Crystal & Symmetry & System & experiment & Functional & Remark & Result \\
\hline
orthorhombic Cu$_{2}$HgSiS$_{4}$(110)/rhombohedral RbTbS$_{2}$(10$\bar{1}$1) heterojunction & - & - & - & r²SCAN+rVV10 with HSE06 band edges & 4f levels left out & valence offset (film less substrate) 0.347 eV; conduction offset (film less substrate) -1.14 eV \\
Na$_{2}$TlNbBr$_{8}$ & P$\bar{1}$, #2 & - & - & r²SCAN+rVV10 & - & mean Bader basin volume (Na) 10.4 Å³; mean Bader basin volume (Tl) 31.3 Å³; mean Bader basin volume (Nb) 12.2 Å³; mean Bader basin volume (Br) 36.4 Å³ \\
Rh2PdSn4 & R-3m & - & - & DFT-r2SCAN & - & reflectance (450 nm) 53 %; reflectance (550 nm) 49 %; reflectance (633 nm) 50 %; reflectance (650 nm) 51 % \\
Y$_{2}$Pd$_{6}$B & R$\bar{3}$m, #166 & - & - & DFT-r2SCAN & - & elastic constant (C11) 222 GPa; elastic constant (C12) 115 GPa; elastic constant (C13) 111 GPa; elastic constant (C33) 202 GPa; elastic constant (C44) 29.2 GPa; elastic constant (C14) -7.9 GPa \\
NaScSeTe & R3m & - & - & DFT-PBEsol & - & lowest optical phonon at the zone centre (negative if imaginary) 107.1 cm⁻¹ \\
NaYZrS$_{4}$ & P2/m, #10 & - & - & DFT-r2SCAN & - & calculated least direct gap 1.46 eV \\
Ca6Ag2Zn & Fmmm & - & - & DFT-r2SCAN & - & plasma frequency 4.19 eV; rms Fermi velocity 5.05 ×10⁵ m/s; resistivity times mean free path 15.7 ×10⁻¹⁶ Ω m²; lowest plasma frequency 4.02 eV; highest plasma frequency 4.28 eV; resistivity times mean free path along best axis 15.2 ×10⁻¹⁶ Ω m² \\
La2Ni3Si & P63/mmc & - & - & DFT-r2SCAN & - & states at the Fermi level per eV per atom of its element (La 5d) 0.44; states at the Fermi level per eV per atom of its element (La 4f) 0.050; states at the Fermi level per eV per atom of its element (Ni 3d) 0.69; states at the Fermi level per eV per atom of its element (Si 3p) 0.35 \\
CdP2O6 & Pbca & - & - & DFT-r2SCAN & - & hole mass (along c) 2.9 m_e; hole mass (along a) 7.5 m_e; hole mass (along b) 8.8 m_e \\
β-sodium tetrahydridoborate & P4$_{2}$/nmc, #137 & - & bulk modulus 22.2 GPa (tetragonal) & B3LYP & - & bulk modulus 18 GPa \\
stannic selenide & I$\bar{4}$2d, #122 & at 300 K & - & r²SCAN+rVV10 & - & median free path (heat carriers) 18 nm; median speed (heat carriers) 1.4 km/s; median lifetime (heat carriers) 12 ps \\
CaHfAs$_{2}$ & R$\bar{3}$m, #166 & - & - & DFT-r2SCAN & - & volume 22.8 Å³ per atom \\